Crystal; Symmetry; System; Functional; Remark; Result
C26H31NO4; P1; -; r2SCAN+rVV10; -; "energy above the convex hull 189 meV/atom; cohesive energy 4.81 eV atom⁻¹; volumetric mass density 1.35 g cm⁻³"
MgRb3H5; I4/mcm; -; r2SCAN + spin-orbit coupling; -; "valence-band spin splitting 0.00 meV; valence-band spin-splitting coefficient α 0.00 eV Å; spin-orbit-induced spin splitting in the conduction band 0.00 meV; conduction-band spin-splitting coefficient α 0.00 eV Å"
CdMgS2; I-42d; -; r²SCAN; -; "Fröhlich coupling constant α for electrons 0.812; electron polaron binding energy Ep 34 meV; polaron-renormalized electron effective mass 0.28 m_e; hole Fröhlich coupling constant 1.88; polaron binding energy Ep (holes) 79 meV; average LO phonon energy 41 meV"
diamond-cubic C; -; interstitial Br (Br_i) diffusion, charge state +1; r²SCAN; -; ΔEm for 3D migration 5.90 eV
ZnAgLa; Pnma; -; r²SCAN; -; "σ_abs/V for a small spherical nanoparticle in water at λ = 400–700 nm 28 μm²/μm³; σ_abs/V for a small spherical nanoparticle in water at λ = 700–1350 nm 4.3 μm²/μm³"
NaBi2Cl7; P-1; -; r2SCAN+rVV10; -; average electron effective mass 1.20 m_e
La2MgPt4Zn3; P-4m2; -; r²SCAN; -; density of states at the Fermi level 0.41 per eV per atom
C10H14MnN8O2; P-1; -; r2SCAN+rVV10; -; maximum integrated spin magnetization within an atomic sphere 4.19 μ_B
In6CuCa; P4/mmm; -; r²SCAN; -; "R(450 nm) 73 %; R(550 nm) 69 %; R(633 nm) 70 %; R(650 nm) 70 %"
PtVZr2N; P4/mmm; -; r²SCAN; -; "interband ε2 at 0.5 eV 57; interband ε2 at 0.75 eV 34; interband ε2 at 1 eV 27; interband ε2 at 1.25 eV 23; interband ε2 at 1.5 eV 22; interband ε2 at 2 eV 20"
AlHfIr2; P4/mmm; -; r²SCAN; -; "asymmetry parameter η of the Hf EFG tensor 0.00; EFG Vzz (Al) -0.34 ×10²¹ V/m²; asymmetry parameter η of the Al EFG tensor 0.00"
Ge5Si2C; P3m1; -0.75% uniaxial strain along [11-20]; HSE; -; theoretical E_gap 0.00 eV
La2NI3; C2/m; at 300 K; r2SCAN+rVV10; -; "frequency at which the normalised accumulated lattice thermal conductivity reaches 50% 35 cm⁻¹; frequency at which the normalised accumulated lattice thermal conductivity reaches 90% 103 cm⁻¹"
BeSiS3; P42/mnm; -; time-dependent r2SCAN; -; TDDFT principal electron energy-loss peak position 20.4 eV
GaAl3N4; Pmn21; Si on Ga's site, in the growth that favours it most; r2SCAN with HSE06 band edges; -; formation energy ΔEf with the Fermi level at the center of the bandgap -0.11 eV
CuRh2Mo; Pmmn; -; r²SCAN; -; ρλ along the worst axis 22.7 ×10⁻¹⁶ Ω m²
Co2TaScSb2; Pmn21; -; r2SCAN + spin-orbit coupling; The undoped crystal's own electrons and holes change the coefficient by 10 μV/K or more up to 10¹⁹ per cm³ at 900 K, and the second set's often at heavier doping and lower temperature too. Those values hang on the gap, and on giving electrons and holes the same relaxation time. HSE06 gives these bands a gap of 1.21 eV; "intrinsic Seebeck coefficient at 600 K -36 uV/K; intrinsic Seebeck coefficient at 900 K -137 uV/K"
CoCrAs; Pnma; -; r²SCAN; -; "elastic constant C11 203 GPa; elastic constant C12 68.3 GPa; elastic constant C13 76.6 GPa; elastic constant C22 221 GPa; elastic constant C23 104 GPa; elastic constant C33 253 GPa"
Ba2RuO2Se2; C2/m; at 300 K; r²SCAN; -; "median vg of heat-carrying phonons along the direction of lowest κ 1.4 km s⁻¹; median lifetime of heat-carrying phonons along the direction of lowest thermal conductivity 35 ps"
Sr8AsP5; I-4; neutral Sr vacancy (site 2 of 2), 28-atom cell; r2SCAN+SOC; -; electronic density of states near the Fermi level (within about 0.4 eV) 0.899 states/eV per atom
film of R-3c Fe2O3(10-11) on Fm-3m SrPo(100); -; -; r2SCAN+rVV10 with HSE06 band edges; -; "valence-band edge of the film above that of the substrate -2.70 eV; conduction-band edge of the film above that of the substrate -0.75 eV"
NpRh2Li3S6; C2/m; -; r2SCAN shifted to the HSE06 gap; -; "refractive index in the long-wavelength limit 3.28; high-frequency dielectric constant ε∞ 10.7; optical constant n at 589 nm 2.84; optical anisotropy Δn in the long-wavelength limit 0.657; refractive-index anisotropy at 589 nm 0.175; direct absorption onset at α = 1 μm⁻¹ 1.41 eV"
La3TeO9B; P63; -; r²SCAN; signs depend on the cell's orientation; "Pockels coefficient r13 -0.64 pm/V; Pockels coefficient r51 -0.56 pm/V; Pockels coefficient r41 0.23 pm/V; Pockels coefficient r33 -0.22 pm/V"
Ru5Zr2MgB2; P4/mbm; -; r²SCAN; -; "interband ε2 at 0.5 eV 78; interband ε2 at 0.75 eV 59; interband ε2 at 1 eV 39; interband ε2 at 1.25 eV 27; interband ε2 at 1.5 eV 20; interband ε2 at 2 eV 18"